Computed values

Ti3W (P2_1/m, no. 11) by r2SCAN → worst-axis resistivity scaling figure of merit ρ0 × λ 15.5 ×10⁻¹⁶ Ω m²
Y2ScRu (Pnma, no. 62) by r2SCAN → worst-axis resistivity scaling figure of merit ρ0 × λ 43.3 ×10⁻¹⁶ Ω m²
V2Ni9Zn (P4/mmm, no. 123) by r2SCAN → worst-axis resistivity scaling figure of merit ρ0 × λ 47.1 ×10⁻¹⁶ Ω m²
LaYSc3 (C2/m, no. 12) by r2SCAN → worst-axis resistivity scaling figure of merit ρ0 × λ 34.6 ×10⁻¹⁶ Ω m², spin polarization P of the electric current 9 %
La2Rh4AuSn3 (P-4m2, no. 115) by r2SCAN → worst-axis resistivity scaling figure of merit ρ0 × λ 41.2 ×10⁻¹⁶ Ω m²
Rh4AgGa5 (P4/mmm) by r2SCAN → worst-axis resistivity scaling figure of merit ρ0 × λ 19.8 ×10⁻¹⁶ Ω m²
BaPt3Ga4 (P4/mmm, no. 123) by r2SCAN → worst-axis resistivity scaling figure of merit ρ0 × λ 29.0 ×10⁻¹⁶ Ω m²
La2Pt3Ga4Sn (P-4m2, no. 115) by r2SCAN → worst-axis resistivity scaling figure of merit ρ0 × λ 44.0 ×10⁻¹⁶ Ω m²
Y2RuZn (P4/mmm, no. 123) by r2SCAN → worst-axis resistivity scaling figure of merit ρ0 × λ 11.6 ×10⁻¹⁶ Ω m²
La2MgIr2 (P4/mbm, no. 127) by r2SCAN → worst-axis resistivity scaling figure of merit ρ0 × λ 107 ×10⁻¹⁶ Ω m²
Sr3Pt2Bi3 (Cmcm) by r2SCAN+rVV10 → worst-axis resistivity scaling figure of merit ρ0 × λ 58.2 ×10⁻¹⁶ Ω m²
FeRu4Al5 (P4/mmm) by r2SCAN → worst-axis resistivity scaling figure of merit ρ0 × λ 23.1 ×10⁻¹⁶ Ω m²